Calculated properties

Formula	Symmetry	Case	Functional	Result
Zn5Te4S	Imm2	Te vacancy, site 4d at 0 0.3 0.29	r2SCAN+rVV10 with HSE06 band edges	zero phonon line (hole capture at charge -2) 1.27 eV; relaxation energy (hole capture at charge -2) 0.30 eV; mean phonon energy (hole capture at charge -2) 20 meV; lower bound on the Huang Rhys factor (hole capture at charge -2) 15.5; classical barrier to nonradiative capture (hole capture at charge -2) 0.77 eV; emission peak if radiative (hole capture at charge -2) 0.97 eV
Tb3CuSnS7	P63	Sn on Tb's site	r2SCAN with HSE06 band edges	zero phonon line (electron capture at charge 0) 1.79 eV; relaxation energy (electron capture at charge 0) 0.36 eV; mean phonon energy (electron capture at charge 0) 27 meV; lower bound on the Huang Rhys factor (electron capture at charge 0) 13.1; classical barrier to nonradiative capture (electron capture at charge 0) 1.43 eV; emission peak if radiative (electron capture at charge 0) 1.43 eV